Ti3W2B4C3 [P-6m2] | r2SCAN | unit cell volume (12 atoms): 112.7 Å³
Cd1 Ge1 Te1 [#156] | rVV10 | unit cell volume: 84.86 Å³ | number of formula units Z: 1
Al2 Rh2 Si1 [#164] | r2SCAN | unit cell volume (Z = 1): 73.87 Å³
La1 Pd6 Te2 [#107] | r2SCAN | unit cell volume: 366.8 Å³ | number of atoms in the cell: 18